Computed values

DFT-r2SCAN gives Mg₃PdCu₂In₃ (P-62m, hexagonal) a unit cell volume of 163.6 Å³ and a number of atoms in the cell of 9.